r2SCAN gives Cs2PdH6 (Fm-3m) a volume of 20.2 Å³ per atom. r²SCAN+rVV10 predicts that ZnInAsS (R3m) has a net magnetic moment of 0.00 μB per atom. r²SCAN+rVV10 predicts that MgGa2SiN4 (Pmn21) has a density of 4.71 g/cm³, an energy above competing phases of 6 meV/atom and a cohesive energy of 5.05 eV/atom. HSE06 gives the (B_C + Be_Si) complex in 4H-carborundum (remark: B_C–Be_Si can rearrange into a lower defect) a binding energy (positive if they attract) (Fermi level at mid-gap) of 0.29 eV, a binding energy (positive if they attract) (Fermi level at the conduction band's bottom) of -1.65 eV and a binding energy (positive if they attract) (between neutral defects) of 1.71 eV. PBEsol gives HfNbFe3Al (R3m) a shear modulus of 103 GPa and a Young's modulus of 262 GPa. HSE06 predicts that thallium pyrovanadate (P-3m1) has a theoretical band gap of 3.25 eV. LDA predicts that Y2NiZn (P21/m) has a density of states within about 0.2 eV of the Fermi level of 0.863 states/eV per atom. HSE06+SOC predicts that a Cd0.4375Mg0.5625S0.9375Se0.0625/ZnCdSe (Zn fraction 0.5) heterostructure on a (110) InP substrate has an electron barrier from the first layer into the second of -0.360 eV, a hole barrier from the first layer into the second of -0.831 eV, a theoretical first layer's gap of 2.94 eV and a theoretical second layer's gap of 1.75 eV. r2SCAN predicts that TaCrFe4 (P-3m1) has a states at the Fermi level of 0.81 per eV per atom. r²SCAN+rVV10 gives Ca3SbP (C2/m) a mean Bader basin volume (Ca) of 16.1 Å³, a mean Bader basin volume (Sb) of 55.5 Å³ and a mean Bader basin volume (P) of 48.4 Å³. r²SCAN with HSE06 band edges gives a Zn_In center in rh-indium sesquioxide (in the growth that favours it most) a formation energy with Fermi level in mid gap of 1.90 eV. HSE06 gives BiScO3 (C2/m) a theoretical band gap of 3.31 eV.